DFT results

Task: estimate the r2SCAN+rVV10 result for a 2D slab of arsenic trioxide (As2O3) in C2, No. 5 (3 monolayers).
Answer: surface ionization energy 6.13 eV

Q: What does WC give for ZrIr6Al in P4/mmm, No. 123 (uniaxial [001] strain of +2%)?
A: The density of states within about 0.2 eV of the Fermi level is 0.882 states/eV per atom.